{"formula": "monoclinic LiPuI₄", "sg": "P2/m, No. 10", "xc": "r2SCAN+rVV10 shifted to the HSE06 gap", "static refractive index n(0)": 2.00, "high-frequency dielectric constant": 3.98, "n at 589 nm": 2.06, "static electronic birefringence": 0.068, "birefringence at a wavelength of 589 nm": 0.079, "Abbe number": 21}
{"formula": "monoclinic RbTlAgBr₆", "sg": "C2, No. 5", "xc": "r2SCAN+rVV10 shifted to the HSE06 gap", "static refractive index n(0)": 2.12, "high-frequency dielectric constant": 4.49, "n at 589 nm": 2.55, "static electronic birefringence": 0.349, "birefringence at a wavelength of 589 nm": 1.030, "lowest photon energy with direct absorption coefficient α_dir ≥ 1 μm⁻¹ [eV]": 1.30}
{"formula": "monoclinic C₆H₆O₂S", "sg": "P2₁/c, No. 14", "xc": "r2SCAN+rVV10 shifted to the HSE06 gap", "static refractive index n(0)": 1.94, "high-frequency dielectric constant": 3.76, "n at 589 nm": 2.08, "static electronic birefringence": 0.241, "birefringence at a wavelength of 589 nm": 0.394, "Abbe number": 6.8}
{"formula": "trigonal GaAlTeS", "sg": "P3m1, No. 156", "xc": "r2SCAN+rVV10 shifted to the HSE06 gap", "static refractive index n(0)": 2.69, "high-frequency dielectric constant": 7.25, "n at 589 nm": 2.97, "static electronic birefringence": 0.143, "birefringence at a wavelength of 589 nm": 0.086, "lowest photon energy with direct absorption coefficient α_dir ≥ 1 μm⁻¹ [eV]": 1.95}
{"formula": "monoclinic C₇H₁₅NaO₇Te", "sg": "P2₁, No. 4", "xc": "r2SCAN+rVV10 shifted to the HSE06 gap", "static refractive index n(0)": 1.72, "high-frequency dielectric constant": 2.96, "n at 589 nm": 1.76, "static electronic birefringence": 0.054, "birefringence at a wavelength of 589 nm": 0.056, "Abbe number": 27}
{"formula": "rhombohedral K₃Na₃VBr₈", "sg": "R3̄m, No. 166", "xc": "r2SCAN+U+rVV10 shifted to the HSE06 gap", "static refractive index n(0)": 1.66, "high-frequency dielectric constant": 2.75, "n at 589 nm": 1.68, "static electronic birefringence": 0.004, "birefringence at a wavelength of 589 nm": 0.004, "Abbe number": 39}
{"formula": "Na2ZnTi3O8", "sg": "R3m", "xc": "r2SCAN shifted to the HSE06 gap", "static refractive index n(0)": 2.01, "high-frequency dielectric constant": 4.05, "n at 589 nm": 2.07, "static electronic birefringence": 0.236, "birefringence at a wavelength of 589 nm": 0.265, "Abbe number": 23}
{"formula": "triclinic C₉H₁₀Cl₂N₂", "sg": "P1̄, No. 2", "xc": "r2SCAN+rVV10 shifted to the HSE06 gap", "static refractive index n(0)": 1.87, "high-frequency dielectric constant": 3.49, "n at 589 nm": 1.95, "static electronic birefringence": 0.424, "birefringence at a wavelength of 589 nm": 0.504, "Abbe number": 13}
{"formula": "triclinic RbPoO₂(OH)", "sg": "P1̄, No. 2", "xc": "r2SCAN shifted to the HSE06 gap", "static refractive index n(0)": 1.88, "high-frequency dielectric constant": 3.52, "n at 589 nm": 1.92, "static electronic birefringence": 0.117, "birefringence at a wavelength of 589 nm": 0.135, "Abbe number": 27}
{"formula": "trigonal RbLaMgBr₆", "sg": "P3̄1c, No. 163", "xc": "r2SCAN+rVV10 shifted to the HSE06 gap", "static refractive index n(0)": 1.73, "high-frequency dielectric constant": 2.98, "n at 589 nm": 1.76, "static electronic birefringence": 0.030, "birefringence at a wavelength of 589 nm": 0.033, "Abbe number": 34}
{"formula": "monoclinic Ba₂SiSe₂S₂", "sg": "P2₁/m, No. 11", "xc": "r2SCAN+rVV10 shifted to the HSE06 gap", "static refractive index n(0)": 2.27, "high-frequency dielectric constant": 5.14, "n at 589 nm": 2.37, "static electronic birefringence": 0.028, "birefringence at a wavelength of 589 nm": 0.044, "Abbe number": 17}
{"formula": "orthorhombic CsNa₂LiCl₄", "sg": "Cmcm, No. 63", "xc": "r2SCAN+rVV10 shifted to the HSE06 gap", "static refractive index n(0)": 1.61, "high-frequency dielectric constant": 2.59, "n at 589 nm": 1.63, "static electronic birefringence": 0.008, "birefringence at a wavelength of 589 nm": 0.009, "Abbe number": 50}